Computed values

r²SCAN gives Cs2LiTlF6 in Fm-3m a cell volume per atom of 16.8 Å³/atom.
GGA-PBEsol predicts that VWN in R3m, rhombohedral has a directionally averaged resistivity–mean free path product of 9.030 10⁻¹⁶ Ω m², a basal-plane ρλ of 9.166 10⁻¹⁶ Ω m², a ρλ along the c-axis of 8.769 10⁻¹⁶ Ω m², a Poisson's ratio ν$_{H}$ in the Hill approximation of 0.357, a longitudinal sound speed in the polycrystalline material of 6.015 km s⁻¹ and a shear sound speed (polycrystalline) of 2.836 km s⁻¹.
r²SCAN predicts that AgKO$_{2}$ in Cmcm, orthorhombic has a cell volume per atom of 18.7 Å³/atom.
r2SCAN+rVV10 predicts that PdRb$_{2}$Cl$_{4}$ in P4/mmm, tetragonal has a D$_{calc}$ of 3.18 g/cm³, an energy relative to competing phases of -15 meV per atom and a crystal binding energy relative to isolated atoms of 3.29 eV atom⁻¹.
VASP (PBEsol with hybrid band edges) predicts that Nb-doped MoSe$_{2}$ (10^20.7 cm⁻³) grown at 700 °C with an anion share of 0.6 (remark: in holes, at the solubility limit) has a log10 of the doping limit in cm⁻³ of 19.90.
GW (G0W0@PBEsol) predicts that B$_{2}$NP in P-4m2, tetragonal (+1% uniaxial strain along [001]) has a calculated minimum direct energy gap of 1.370 eV.
r2SCAN+U fit to orders, mean field predicts that CrPdKF$_{6}$ in P-31c, trigonal has a T$_{C}$^MFA (total-energy mapping) of 32 K.
PBE0@PBE predicts that wurtzite ZnSe in P63mc has a calculated minimum direct energy gap of 3.207 eV. Experiment gives ZnSe (P63mc) a band gap of 2.8 eV (wurtzite, 300 K, direct).